Calculated properties

With DFT-r2SCAN, we obtain for Ga₄Ti₅ [P6₃/mcm, No. 193] a normalized volume derivative of the magnetic moment, (V/M)(dM/dV) of 3.62 and a modulus of hydrostatic compression of 118 GPa.

Calculations on AlRuNiTi [F-43m, No. 216] with DFT-r2SCAN yield a normalized volume derivative of the magnetic moment, (V/M)(dM/dV) of 3.05 and a modulus of hydrostatic compression of 197 GPa.